First-principles data

Cu4As in I4/m, no. 87; DFT (PBEsol); volume of the conventional unit cell (10 atoms) 123.1 Å³
Sc4Te3SeS3 in C2, no. 5; r2SCAN+SOC; volume of the conventional unit cell (22 atoms) 535.5 Å³
Cd3ZnSe4 in Pm; DFT (PBEsol); volume of the conventional unit cell 213.5 Å³; number of formula units Z 1; volume per atom 26.68 Å³
NbCr2SeS5 in Cm, no. 8; r2SCAN+rVV10; volume of the conventional unit cell 341.2 Å³; number of atoms in the cell 18
LiTaO3 in Fd-3m; LAK; volume of the conventional unit cell (80 atoms) 1124 Å³; volume per atom 14.04 Å³
Ba3SrCl8 in Pm-3m, no. 221; PET-OMAD-S (machine-learned potential); volume of the conventional unit cell (12 atoms) 367.9 Å³
LaScNi4B4 in C2, no. 5; DFT (PBE); volume of the conventional unit cell 246.4 Å³; number of formula units Z 2; volume per atom 12.32 Å³
chalcopyrite lithium indium selenide; hybrid DFT (HSE06); volume of the conventional unit cell 421.4 Å³; number of atoms in the cell 16
YRh2B2C in Fmmm, no. 69; OFR2; volume of the conventional unit cell (24 atoms) 292.1 Å³; volume per atom 12.17 Å³
Ba3As2Sb in P-62m; PET-OMAD-S (machine-learned potential); volume of the conventional unit cell 445.7 Å³; number of atoms in the cell 12; volume per atom 37.14 Å³
sodium metaborate in C2/c, no. 15; HSE06+D3; volume of the conventional unit cell 168.9 Å³; number of atoms in the cell 16
ZrTa3Si4 in Pmm2, no. 25; DFT-LDA; volume of the conventional unit cell 125.6 Å³; number of atoms in the cell 8
V8WGe in I41/a, no. 88; DFT (r2SCAN); volume of the conventional unit cell (40 atoms) 542.8 Å³
Zn5Sb in R32, no. 155; PET-OMat-S (machine-learned potential); volume of the conventional unit cell (hexagonal axes) 352.4 Å³; number of formula units Z 3
Au4SnPbSb4 in C2/m; DFT (PBEsol); volume of the conventional unit cell 479.6 Å³; number of atoms in the cell 20
BaTm2O4 in Pnma, no. 62; DFT (r2SCAN); volume of the conventional unit cell 417.2 Å³; number of formula units Z 4
Li3VO4 in Pmn21; DFT (PBE); volume of the conventional unit cell (Z = 2) 173.8 Å³
MgZnO2 in P3m1; PET-MAD-S 1.6 (machine-learned potential); volume of the conventional unit cell 142.0 Å³; number of atoms in the cell 12
Ni2AgSn in F-43m, no. 216; DFT (PBE); volume of the conventional unit cell 242.1 Å³; number of atoms in the cell 16
HgPb4Se5 in R-3m, no. 166; hybrid DFT (HSE06); volume of the conventional unit cell (hexagonal axes, 30 atoms) 841.1 Å³
RbLiNb2Se6 in R32, no. 155; DFT (PBE); volume of the conventional unit cell (hexagonal axes, 30 atoms) 748.8 Å³; volume per atom 24.96 Å³
Au2CrO4 in I41/amd; DFT (PBE); volume of the conventional unit cell (28 atoms) 499.2 Å³
Ni3S8 in R-3, no. 148; DFT (r2SCAN); volume of the conventional unit cell (hexagonal axes) 534.9 Å³; number of atoms in the cell 33; volume per atom 16.21 Å³
silicon in P42/mnm, no. 136; DFT (PBEsol); volume of the conventional unit cell (12 atoms) 275.7 Å³
Cu2CoPtAl4 in Cmmm, no. 65; MACE-MPA-0 (machine-learned potential) (remark: doubtful: it relaxed to a cell whose proportions differ from the given one's by over 8%); volume of the conventional unit cell (16 atoms) 208.8 Å³; volume per atom 13.05 Å³
TaRu3 in Pm-3m, no. 221; DFT (PBEsol); volume of the conventional unit cell 57.27 Å³; number of atoms in the cell 4
In3GaS4 in I-42m, no. 121; PET-OMat-S (machine-learned potential); volume of the conventional unit cell 405.0 Å³; number of formula units Z 2
Mn5SiB2 in I4/mcm; DFT (r2SCAN); volume of the conventional unit cell 324.2 Å³; number of formula units Z 4
BaNa2Mg in Fm-3m, no. 225; SCAN; volume of the conventional unit cell 598.3 Å³; number of atoms in the cell 16; volume per atom 37.39 Å³
Pb2HfZrO6 in P1, no. 1; rev-vdW-DF2; volume of the conventional unit cell 143.1 Å³; number of atoms in the cell 10
Sc3ZnO in P63/m, no. 176; MACE-MPA-0 (machine-learned potential); volume of the conventional unit cell 168.4 Å³; number of formula units Z 2
HfTiMoCu in Imm2, no. 44; PET-MAD-S 1.6 (machine-learned potential); volume of the conventional unit cell 128.6 Å³; number of atoms in the cell 8; volume per atom 16.08 Å³